K3Ta(O2)4 (potassium tetraperoxotantalate) [I-42m, no. 121], compare: mixture by RPBE against the same mixture → RPBE energy relative to the mixture of competing phases 95 meV/atom
Mg2Cu2ZnSi [Cmcm, no. 63], compare: mixture by RPBE against the same mixture → RPBE energy relative to the mixture of competing phases 20 meV/atom
Hf3Os3BeSi2 [P-62m], compare: mixture by RPBE against the same mixture → RPBE energy relative to the mixture of competing phases -40 meV/atom
Li6PbSi [P4/mmm, no. 123], compare: mixture by RPBE against the same mixture → RPBE energy relative to the mixture of competing phases 31 meV/atom
tetragonal RbCrF3 perovskite [I4/mcm, no. 140], compare: mixture by RPBE against the same mixture → RPBE energy relative to the mixture of competing phases 89 meV/atom
Ra(N3)2 (radium azide) [C2/c, no. 15], compare: mixture by RPBE against the same mixture → RPBE energy relative to the mixture of competing phases 95 meV/atom
2H-lanthanum dibromide, compare: mixture by RPBE against the same mixture → RPBE energy relative to the mixture of competing phases -36 meV/atom
PbHfO3 (lead hafnate) [R3c, no. 161], compare: mixture by RPBE against the same mixture → RPBE energy relative to the mixture of competing phases 18 meV/atom
Y2Rh3PtSi4 [Ibam], compare: mixture by RPBE against the same mixture → RPBE energy relative to the mixture of competing phases 20 meV/atom
B2 nickel monoaluminide, compare: mixture by RPBE against the same mixture → RPBE energy relative to the mixture of competing phases -51 meV/atom